First-principles data

Q: What does r2SCAN+rVV10 give for orthorhombic SrTe2 (Pnma)?
A: The field gradient Vzz (Sr) is 1.02 ×10²¹ V/m², the field gradient's asymmetry (Sr) is 0.72, the quadrupole coupling size (Sr) is 7.53 MHz and the highest NQR line (Sr) is 1.20 MHz.

Q: What does r²SCAN give for tetragonal Sn3GaPt4Ca2 (P-4m2)?
A: The field gradient Vzz (Ca) is 0.94 ×10²¹ V/m², the field gradient's asymmetry (Ca) is 0.12, the quadrupole coupling size (Ca) is 0.927 MHz, the highest NQR line (Ca) is 0.198 MHz, the field gradient Vzz (Ga) is -2.40 ×10²¹ V/m² and the field gradient's asymmetry (Ga) is 0.00.

Task: estimate the r2SCAN+rVV10 result for monoclinic C8H5FeNO2S (P21/m).
Answer: field gradient Vzz (O) 1.53 ×10²¹ V/m², field gradient's asymmetry (O) 0.75, quadrupole coupling size (O) 0.946 MHz, highest NQR line (O) 0.261 MHz, field gradient Vzz (S) 21.3 ×10²¹ V/m² and field gradient's asymmetry (S) 0.01

Q: What does r2SCAN+rVV10 give for trigonal MoW2Te4Se2 (P3m1)?
A: The field gradient Vzz (Mo) is -5.27 ×10²¹ V/m², the field gradient's asymmetry (Mo) is 0.00, the quadrupole coupling size (Mo) is 2.80 MHz and the highest NQR line (Mo) is 0.841 MHz.

Q: What does r2SCAN+rVV10 give for orthorhombic Ba3TlBr7 (Cmcm)?
A: The field gradient Vzz (Tl) is 13.7 ×10²¹ V/m² and the field gradient's asymmetry (Tl) is 0.44.

Q: What does r²SCAN give for cubic AlNi6Sc12 (Im-3)?
A: The field gradient Vzz (Sc) is -1.45 ×10²¹ V/m², the field gradient's asymmetry (Sc) is 0.89, the quadrupole coupling size (Sc) is 7.71 MHz, the highest NQR line (Sc) is 1.51 MHz, the field gradient Vzz (Ni) is -6.97 ×10²¹ V/m² and the field gradient's asymmetry (Ni) is 0.80.

Task: estimate the r²SCAN result for tetragonal Au4Nb5Si4 (I4/m).
Answer: field gradient Vzz (Si) 0.82 ×10²¹ V/m²

Q: What does r2SCAN+rVV10 give for rhombohedral La8As3NS3 (R-3m)?
A: The field gradient Vzz (As) is 2.10 ×10²¹ V/m², the field gradient's asymmetry (As) is 0.82, the quadrupole coupling size (As) is 15.8 MHz, the highest NQR line (As) is 8.72 MHz, the field gradient Vzz (N) is -0.07 ×10²¹ V/m² and the field gradient's asymmetry (N) is 0.00.

Q: What does r²SCAN give for tetragonal Au5RhLa8 (I-4)?
A: The field gradient Vzz (Rh) is -23.0 ×10²¹ V/m² and the field gradient's asymmetry (Rh) is 0.00.

Q: What does r2SCAN+rVV10 give for cubic CeNaRb2At6 (Fm-3m)?
A: The field gradient Vzz (Rb) is 0.00 ×10²¹ V/m², the field gradient Vzz (Na) is 0.00 ×10²¹ V/m², the field gradient Vzz (Ce) is 0.00 ×10²¹ V/m², the field gradient Vzz (At) is 16.7 ×10²¹ V/m² and the field gradient's asymmetry (At) is 0.00.

Q: What does r²SCAN give for tetragonal Pd5Rh4Ge4 (I4/m)?
A: The field gradient Vzz (Rh) is 2.02 ×10²¹ V/m², the field gradient's asymmetry (Rh) is 0.22, the field gradient Vzz (Ge) is 7.76 ×10²¹ V/m², the field gradient's asymmetry (Ge) is 0.32, the quadrupole coupling size (Ge) is 36.8 MHz and the highest NQR line (Ge) is 6.07 MHz.

Task: estimate the r2SCAN+rVV10 result for monoclinic UBa2K2Se6 (C2/m).
Answer: field gradient Vzz (K) -0.76 ×10²¹ V/m², field gradient's asymmetry (K) 0.73, quadrupole coupling size (K) 1.11 MHz, highest NQR line (K) 0.603 MHz, field gradient Vzz (Ba) 6.08 ×10²¹ V/m² and field gradient's asymmetry (Ba) 0.34